Calculated properties

* beta-mercury sulfide (space group F$\bar{4}$3m, #216): SevenNet-0+D3(BJ) (machine-learned potential) unit cell volume 208.2 Å³, number of atoms in the cell 8
* Au$_2$Sb (space group Cmcm, #63): r2SCAN cell volume (12 atoms) 250.0 Å³, volume per atom 20.83 Å³
* LuAlC (space group Cmcm, #63): r2SCAN cell volume V 183.9 Å³, number of atoms in the cell 12
* BiPTe2IBr (space group Pm): rVV10 unit cell volume 202.8 Å³, number of atoms in the cell 6, volume per atom 33.80 Å³